Computed values

formula	experimental value	method	bulk modulus K [GPa]
Ta4AlC3 MAX phase	bulk modulus = 260 GPa	r2SCAN+D4	251